compound; symmetry; system; method; result
Pb2CdSe2Te; P-3m1; neutral Cd vacancy, 24-atom cell; r2SCAN; "theoretical widest gap near the Fermi level 0.725 eV; theoretical gap between filled and empty levels 0.000 eV"
Na5AuP2; P63/mmc; -; HSE06; theoretical band gap 1.0 eV
Pt3Tl2; P6_3/mmc, no. 194; -; r2SCAN; "absorption of a small sphere in water (400 to 700 nm) 13 μm²/μm³; absorption of a small sphere in water (700 to 1350 nm) 3.6 μm²/μm³"
Ba2LaO6Ta; R-3, no. 148; -; r2SCAN; "mean Bader basin volume (Ba) 23.7 Å³; mean Bader basin volume (La) 17.8 Å³; mean Bader basin volume (Ta) 9.0 Å³; mean Bader basin volume (O) 14.6 Å³"
RbPuVS4; P21/m; -; r2SCAN+rVV10; mean electron effective mass 5.10 electron masses
LiCrGe2O6; P21/c; -; r2SCAN; cohesive energy 5.01 eV per atom
Mn3RhPt4; Cmmm; -; r2SCAN; volume 15 Å³ per atom
HfTe2 contact to monolayer h-BN; -; -; r2SCAN+rVV10; "unrelaxed work of separation 0.243 J/m²; spacing 3.595 Å; work function of the contact 4.871 eV; change of vacuum level on adding the sheet -0.169 eV"